Sc2PdZn6 (space group No. 12)
functional: r2SCAN
volume of the conventional unit cell (18 atoms): 290.9 Å³

Sc2AgCu2 (space group No. 139)
functional: r²SCAN+rVV10
volume of the conventional unit cell: 166.9 Å³
number of formula units Z: 2

Dy5Mg2 (space group No. 139)
functional: PBEsol
volume of the conventional unit cell (Z = 2): 387.7 Å³

NaCuFeF6 (space group No. 150)
functional: PBE+U
volume of the conventional unit cell: 352.1 Å³
number of formula units Z: 3

Ir5Co4 (space group I4/mmm)
functional: PET-OMat-S (machine-learned potential)
remark: not the ground state
volume of the conventional unit cell: 234.6 Å³
number of formula units Z: 2
volume per atom: 13.03 Å³

CuAgSb2N4 (space group No. 82)
functional: MACE-MPA-0 (machine-learned potential)
volume of the conventional unit cell (16 atoms): 237.1 Å³

SrCuScTe3 (space group Cmcm)
functional: r²SCAN+rVV10
volume of the conventional unit cell: 660.0 Å³
number of formula units Z: 4

Sn7Se5Te2 (space group No. 166)
functional: PBEsol
volume of the conventional unit cell (hexagonal axes): 1159 Å³
number of formula units Z: 3